Calculated properties

- In2TeSe (P4/mmm): PBE+D3(BJ) unit cell volume 109.5 Å³, number of formula units Z 1, volume per atom 27.38 Å³
- Lu2Ge2O7 (C2/m): r2SCAN meta-GGA unit cell volume 298.5 Å³, number of atoms in the cell 22
- Sr3Ga2SnSi (Imm2): DFT (PBEsol) unit cell volume (Z = 2) 392.5 Å³
- GeTcO4 (P2/c): r2SCAN meta-GGA unit cell volume 120.1 Å³, number of atoms in the cell 12
- CsCl-type MnNi: SevenNet-0 (machine-learned potential) unit cell volume 24.80 Å³, number of atoms in the cell 2
- YNb6Sn6 (P6/mmm): r2SCAN meta-GGA unit cell volume (Z = 1) 278.1 Å³
- GeSSe (I212121): PET-OMAD-S (machine-learned potential) unit cell volume (12 atoms) 298.6 Å³, volume per atom 24.88 Å³
- Y2AsPO8 (I-42d): MACE-MPA-0 (machine-learned potential) unit cell volume (48 atoms) 1277 Å³
- Hg3AgPt4 (I4/mmm): r2SCAN meta-GGA unit cell volume (Z = 2) 275.2 Å³
- rock-salt PbSe: r2SCAN meta-GGA unit cell volume 235.8 Å³, number of formula units Z 4, volume per atom 29.48 Å³
- Zn2Pt3Y (P63/mmc): r2SCAN meta-GGA unit cell volume 202.7 Å³, number of atoms in the cell 12
- Ba6MgAu (I4/mmm): DFT (PBEsol) unit cell volume (Z = 2) 731.4 Å³
- Zr2FeLiO6 (R3): HSE06 hybrid DFT unit cell volume (hexagonal axes) 343.8 Å³, number of formula units Z 3
- CuAgPt (I4mm): HISS+SOC unit cell volume 88.33 Å³, number of atoms in the cell 6
- chalcopyrite InCuTe2: r2SCAN meta-GGA unit cell volume 485.0 Å³, number of atoms in the cell 16
- SnBi3Sr2Ba2O12 (R3): r²SCAN+rVV10 unit cell volume (hexagonal axes, 60 atoms) 925.2 Å³
- CdFrP (P4/nmm): BEEF-vdW unit cell volume 201.7 Å³, number of atoms in the cell 6
- Ti6Ba2O11N2 (C2/m): r2SCAN meta-GGA unit cell volume 537.6 Å³, number of atoms in the cell 42
- Sc4PAsBi2 (P2/m): PET-OMat-S (machine-learned potential) unit cell volume 185.6 Å³, number of atoms in the cell 8
- Ca2GeO4 (Ama2): MACE-MPA-0 (machine-learned potential) unit cell volume (Z = 4) 392.1 Å³, volume per atom 14.00 Å³
- CsTeO2F (Cm): r²SCAN+rVV10 unit cell volume 204.1 Å³, number of atoms in the cell 10
- SnAuPt4CoCa (Pmmn): r2SCAN meta-GGA unit cell volume (Z = 2) 268.8 Å³
- Tl2CO (P3m1): DFT-LDA unit cell volume (Z = 1) 70.83 Å³, volume per atom 17.71 Å³
- HgPd5 (C2/m): PET-OMat-S (machine-learned potential) unit cell volume 194.3 Å³, number of atoms in the cell 12
- WTaO4 (Cmmm): DFT (PBEsol) unit cell volume (12 atoms) 136.2 Å³
- Sn2PbCdTe4 (Cmmm): r2SCAN meta-GGA unit cell volume (Z = 2) 508.7 Å³
- body-centered cubic W: EAM (force field) unit cell volume 31.70 Å³, number of atoms in the cell 2
- MgSc3O (Pm-3m): DFT-LDA unit cell volume 84.79 Å³, number of atoms in the cell 5
- AuNa2Br (Fm-3m): DFT (PBEsol) unit cell volume 379.5 Å³, number of formula units Z 4
- Ga3TlCs2F12 (R-3m): r2SCAN meta-GGA unit cell volume (hexagonal axes) 890.5 Å³, number of atoms in the cell 54
- ZnSr2 (I4/mcm): PET-MAD-S 1.6 (machine-learned potential) unit cell volume 467.4 Å³, number of atoms in the cell 12, volume per atom 38.95 Å³
- BiTbSe3 (R3m): r²SCAN+D4 unit cell volume (hexagonal axes) 434.2 Å³, number of formula units Z 3